Ba5AcS6 (C2/m, monoclinic)
functional: r2SCAN+rVV10
states at the Fermi level per eV per atom of its element (Ba 5d): 0.39
states at the Fermi level per eV per atom of its element (Ac 6d): 0.45
states at the Fermi level per eV per atom of its element (Ac 5f): 0.034
states at the Fermi level per eV per atom of its element (S 3p): 0.021

Cd4Te3S (Pmn2_1, orthorhombic), H_i center
functional: HSE06
transition level above valence band (+1/-1): 1.48 eV
transition level below conduction band (+1/-1): 0.16 eV

TlMnCl3 (Pnma), (010) surface, 3.8 Å film
functional: r2SCAN
surface electron affinity: 3.13 eV

V4GePN2 (P-6m2)
functional: r2SCAN
formation energy: -0.91 eV per atom

Ba3Au4Bi4 (Immm, orthorhombic)
functional: r2SCAN+rVV10
reflectance (450 nm): 47 %
reflectance (550 nm): 50 %
reflectance (633 nm): 52 %
reflectance (650 nm): 52 %

LaMg8Sb6 (R-3, rhombohedral)
functional: r2SCAN+rVV10
calculated band gap: 0.00 eV

Ba2In3Ga4Sn (P-4m2, tetragonal)
functional: r2SCAN
field gradient Vzz (Ba): 2.25 ×10²¹ V/m²
field gradient's asymmetry (Ba): 0.27
quadrupole coupling size (Ba): 12.9 MHz
highest NQR line (Ba): 6.50 MHz
field gradient Vzz (Sn): -15.0 ×10²¹ V/m²
field gradient's asymmetry (Sn): 0.00

Y2FeZn (P4/mmm, tetragonal)
functional: r2SCAN with spin–orbit coupling
orbital moments (spins along c, Fe): 0.044 μB
orbital moments (spins along a, Y): -0.003 μB
orbital moments (spins along a, Fe): 0.058 μB